{"formula": "YRhP", "sg": "P-62m", "xc": "DFT (PBE)", "unit cell volume (Z = 3) [Å³]": 155.2}
{"formula": "PdCaF6", "sg": "R-3", "xc": "r2SCAN meta-GGA", "unit cell volume (hexagonal axes) [Å³]": 341.1, "number of formula units Z": 3}